Calculated properties

formula & symmetry & case & method & remark & top optical phonon [cm-1] \\
\hline
ordered Ba$_{0.5}$Ca$_{0.5}$As & P$\bar{6}$m2 & - & r²SCAN+rVV10 & without LO-TO splitting & 231 \\
Cd3Mg2Se4Te & R3m & - & PBEsol & without LO-TO splitting & 289 \\
Au$_{2}$CoSn & F$\bar{4}$3m & - & PBEsol & without LO-TO splitting & 143 \\
SrGaSbO & P6$_{3}$mc & - & r2SCAN & without LO-TO splitting & 619 \\
CuGaSiTe$_{4}$ & I$\bar{4}$ & - & PBEsol+D3(BJ) & without LO-TO splitting & 352 \\
ScGaV$_{2}$O$_{8}$ & P$\bar{1}$ & - & PET-OMAD-S (machine-learned potential) & without LO-TO splitting & 842 \\
NaSr3RhO6 & R-3c & - & r2SCAN & without LO-TO splitting & 616 \\
Ba$_{2}$LaTaO$_{6}$ & R$\bar{3}$ & ε$_{biax}$ = -2.4% in the (10$\bar{1}$0) plane & HSE06 & without LO-TO splitting & 809 \\